DFT results

HSE run on TiPt₂Al intermetallic [Fm-3m, #225] finished: conventional cell volume (Z = 4) = 242.2 Å³
PET-OMat-S (machine-learned potential) run on Mg3NbN3 [Cmcm] finished: conventional cell volume = 372.1 Å³, number of formula units Z = 4, volume per atom = 13.29 Å³
PBE+D3(BJ) run on CuP2SbSe6 [C2] finished: unit cell volume (20 atoms) = 475.4 Å³
r²SCAN run on RuIrNi₂Al₄ intermetallic [R-3m, #166] finished: unit-cell volume (hexagonal axes) = 303.3 Å³, number of formula units Z = 3, volume per atom = 12.64 Å³
r²SCAN+rVV10 run on BiMnSbS₄ [Cmc2₁, #36] finished: cell volume V = 653.0 Å³, number of formula units Z = 4, volume per atom = 23.32 Å³
r²SCAN run on gallium oxide GaO [Pnnm, #58] finished: unit cell volume = 123.5 Å³, number of atoms in the cell = 8, volume per atom = 15.44 Å³
PBE+rVV10L run on rock-salt CaTe finished: unit-cell volume (8 atoms) = 256.6 Å³
r²SCAN run on LiAg3O4 [P-1] finished: unit cell volume = 103.0 Å³, number of formula units Z = 1